Calculated properties

| Crystal | Space group | Theory | C$_{11}$ [GPa] | C$_{12}$ [GPa] | C$_{13}$ [GPa] | C$_{33}$ [GPa] | C$_{44}$ [GPa] |
|---|---|---|---|---|---|---|---|
| TmMn$_{6}$Sn$_{6}$ | #191 | r²SCAN | 122 | 22.6 | 33.8 | 173 | 46.2 |